Simulation summary

We ran vdW-DF2 on SrSc2S3O (Cmc21) (+2.25% biaxial strain in the (001) plane) and found that its volume is 21.3 Å³ per atom.
We ran r²SCAN on Mg$_2$IrZn (Cmcm) and found that its mean interband ε2 from 800 to 2500 nm is 22.
When MnPd$_6$Ga$_2$ (C2/m) is calculated with r²SCAN, the shear modulus is 34.7 GPa, the Young's modulus is 97.3 GPa, the Poisson ratio is 0.40, the density is 10.5 g/cm³, the hydrostatic bulk modulus is 164 GPa and the universal anisotropy index is 3.1.
We ran r²SCAN on the (100) surface of Heusler Ni$_2$MnGe (Fm$\bar{3}$m) (top layer MnGe, then 2 Ni) and found that its work function is 3.92 eV.
When CsCaPuBr$_6$ (P$\bar{3}$1c) is calculated with r2SCAN+rVV10 shifted to the HSE06 gap, the refractive index at 589 nm (across c) is 1.66 and the refractive index at 589 nm (along c) is 1.65.
We ran r2SCAN+rVV10 shifted to the HSE06 gap on CsNdMgTe$_3$ (Cmcm) and found that its refractive index at long wavelengths is 2.42, its electronic permittivity is 5.87, its refractive index at 589 nm is 2.70, its birefringence at long wavelengths is 0.139, its birefringence at 589 nm is 0.300 and its onset of direct absorption at 1 per μm is 2.41 eV.
When HfFeP (Pnma) is calculated with r²SCAN, the plasma frequency is 2.13 eV, the rms Fermi velocity is 2.60 ×10⁵ m/s, the resistivity times mean free path is 29.9 ×10⁻¹⁶ Ω m², the lowest plasma frequency is 1.84 eV, the highest plasma frequency is 2.33 eV and the resistivity times mean free path along best axis is 25.8 ×10⁻¹⁶ Ω m².
When C24H34N2O2Si2 (P-1) is calculated with r2SCAN+rVV10, the bulk over shear modulus is 2.38, the longitudinal sound speed is 3.72 km/s, the transverse sound speed is 1.93 km/s, the mean sound speed is 2.16 km/s, the Debye temperature is 310 K and the minimum lattice thermal conductivity is 0.98 W/(m K).